Computed values

Q: What does DFT (PBE) give for Ni7Ga (space group Fm-3m)?
A: The V/N is 11.2 Å³ per atom.

Q: What does DFT (PBEsol) give for fluorite-type SrCl2 (space group Fm-3m) (at 3 GPa)?
A: The wavenumber of the lowest-lying optical phonon at the Brillouin zone centre (negative if imaginary) is 167.3 cm^-1, the κ_l,avg (300 K) is 4.982 W m⁻¹ K⁻¹ and the κ_l,avg (300 K, no isotope scattering) is 5.043 W m⁻¹ K⁻¹.
In the lab, SrCl2 (Fm-3m) at ambient pressure shows a thermal conductivity of 2.2074 W/(m K) (ceramic, 299.01 K, hot pressed with 3 vol% TiO2, corrected for TiO2 and radiation, radial heat flow).